Calculated properties

orthorhombic Zn₅Pt₆Sc (space group #65) / DFT (r2SCAN) / zz component of the Sc electric-field-gradient tensor in its principal axis system -2.18 ×10²¹ V/m² / EFG asymmetry (Sc) 0.15 / size of the Sc NMR quadrupolar coupling C_Q 11.6 MHz / Sc NQR frequency ν_NQR (highest line) 2.48 MHz
cubic PtScLiSi (space group #216), +1% biaxial strain in the (001) plane / DFT (r2SCAN) / strain energy 1.480 meV/atom / avg. in-plane stress (+ = tension) 1.795 GPa
tetragonal Sr₂GeO₄ (space group #139) / r²SCAN+D3(BJ)-ATM / lowest Γ-point phonon frequency excluding acoustic modes (imaginary reported as negative) 133.3 cm⁻¹ / average electronic part of the relative permittivity 3.739 / isotropically averaged refractive index n(λ → ∞) 1.934 / signed birefringence (n_ε − n_ω) -0.002
tetragonal Bi₂Cu₂O₂SSe (space group #99), -1.2% uniaxial strain along [001] / r²SCAN+D3(BJ) / mean ε_trans 0.351 %
HfAu (space group P4/nmm) / BEEF-vdW, with its ensemble's spread / heat of formation -0.49 eV per atom
monoclinic MnSrGe₂S₆ (space group #15) / r²SCAN+rVV10 / size of the Mn NMR quadrupolar coupling C_Q 65.4 MHz / Mn NQR frequency ν_NQR (highest line) 19.6 MHz / zz component of the Ge electric-field-gradient tensor in its principal axis system 3.49 ×10²¹ V/m² / EFG asymmetry (Ge) 0.80 / size of the Ge NMR quadrupolar coupling C_Q 16.5 MHz / Ge NQR frequency ν_NQR (highest line) 2.61 MHz
orthorhombic Ni₄Ca₃Ge₄ (space group #71) / DFT (r2SCAN) / width of the hyperbolic region 0.00 eV / mean ε2 over 800–2500 nm (interband only, no Drude term) 32
NbW4 (space group C2/m), (110) surface, 8.5 Å film / DFT (PBEsol) / work function 4.51 eV
HfTiZnIn (space group P4mm) / DFT (r2SCAN) / size of the Ti NMR quadrupolar coupling C_Q 5.04 MHz / Ti NQR frequency ν_NQR (highest line) 1.08 MHz / zz component of the Zn electric-field-gradient tensor in its principal axis system -5.18 ×10²¹ V/m² / EFG asymmetry (Zn) 0.00 / size of the Zn NMR quadrupolar coupling C_Q 15.3 MHz / Zn NQR frequency ν_NQR (highest line) 4.59 MHz
orthorhombic CuNi₃Sr₃ (space group #63) / DFT (r2SCAN) / partial DOS of Sr 4d states at E_F per eV and Sr atom 0.40 / partial DOS of Ni 3d states at E_F per eV and Ni atom 0.73 / partial DOS of Cu 3d states at E_F per eV and Cu atom 0.13
monoclinic GaCuY (space group #12) / r²SCAN+rVV10 / heat of formation -0.58 eV per atom
orthorhombic AlEr (space group #57) / DFT (r2SCAN) / average atomic basin volume of erbium from Bader analysis 18.9 Å^3 / average atomic basin volume of aluminum from Bader analysis 26.3 Å^3
orthorhombic MnPO₄ (space group #62) / r²SCAN+U / average electron effective mass 2.30 m_e
BaPdGe2 (space group Pmmn) / DFT (r2SCAN) / shear elastic modulus 21.0 GPa / elastic modulus 56.4 GPa / Poisson ratio (ν) 0.34 / mass density 6.66 g cm⁻³ / modulus of hydrostatic compression 57.0 GPa / A^U 5.2
monoclinic Sn₃P₂O₈ (space group #15) / r²SCAN shifted to the HSE06 gap / long-wavelength refractive index 1.90 / ε_inf 3.60 / n(589 nm) 1.95 / Δn(λ → ∞) 0.039 / Δn at 589 nm 0.050 / Abbe number 24
Ba2SrSO6 (space group Fm-3m) / DFT (LDA) / average electron effective mass 0.52 m_e
tetragonal AuSrP (space group #119) / DFT (PBEsol) / B_0 75 GPa
TiCuGe (space group Pnma) / DFT (r2SCAN) / worst-axis resistivity scaling figure of merit ρ_0 × λ 25.7 ×10⁻¹⁶ Ω m²
AlB2-type ThNi₂(10-10)/tetragonal SnO₂(100) interface / r²SCAN+rVV10 / shortest film–substrate distance 1.82 Å / interfacial dipole -1.59 eV
orthorhombic CoFe₇ (space group #47) / r²SCAN+SOC / Co orbital moment for magnetization along the a axis 0.064 μ_B / orbital moment per Co atom (M ∥ c) 0.062 μ_B
monoclinic VSbSe₄ (space group #12) / r²SCAN+rVV10 / heat of formation -0.54 eV per atom
orthorhombic Al₁₀Fe₂Ce (space group #63) / DFT (r2SCAN) / shear elastic modulus 80.0 GPa / elastic modulus 188 GPa / Poisson ratio (ν) 0.17 / mass density 4.27 g cm⁻³ / modulus of hydrostatic compression 95.2 GPa / A^U 0.07
orthorhombic EuCO₃ (space group #62) / hybrid DFT (HSE06) / calculated band gap 2.57 eV
orthorhombic NiNb₄ (space group #69), at 4 GPa / DFT (r2SCAN) / density of states within about 0.2 eV of the Fermi energy 0.947 states/eV per atom
SrWO4 (space group P4/nbm), electrons / r²SCAN+SOC / S at carrier concentration 1e+18 cm⁻³ and T = 600 K -639 uV/K / S at carrier concentration 1e+19 cm⁻³ and T = 600 K -441 uV/K / S at carrier concentration 1e+20 cm⁻³ and T = 600 K -250 uV/K / S at carrier concentration 1e+21 cm⁻³ and T = 600 K -103 uV/K
orthorhombic GaNi₂Y₂ (space group #71) / DFT (PBEsol) / density of states within about 0.2 eV of the Fermi energy 0.713 states/eV per atom
trigonal Mo₆V₃Mg₂N₁₂ (space group #162), double counting: fixed, bands: r2scan, kelvin: 600 / r²SCAN+DMFT at 600 K with a fixed double counting / spectral weight on magnetic ions normalised to the total at the poorer edge of the DMFT energy gap, assigned 0 if there is no gap or a broad band sets it 0.00 %
monoclinic C₂₁H₁₅BrO (space group #9) / r²SCAN+rVV10 / Br 4p orbital occupancy per atom 5.0 / centroid of the occupied Br 4p PDOS (E_VBM = 0) -2.46 eV
triclinic Zr₇AmO₁₆ (space group #1) / DFT (r2SCAN) / ⟨q_Bader⟩(Am) 2.40 e / ⟨q_Bader⟩(Zr) 2.69 e / ⟨q_Bader⟩(O) -1.33 e
rhombohedral GeBi₂Te₄ (space group #160) / rVV10 / lowest Γ-point phonon frequency excluding acoustic modes (imaginary reported as negative) 29.78 cm⁻¹
rhombohedral Np₃PaK₄S₈ (space group #166) / r²SCAN+rVV10 / total magnetic moment per atom 0.88 μ_B/atom
monoclinic Zn₄AuAg (space group #12) / DFT (r2SCAN) / worst-axis resistivity scaling figure of merit ρ_0 × λ 10.6 ×10⁻¹⁶ Ω m²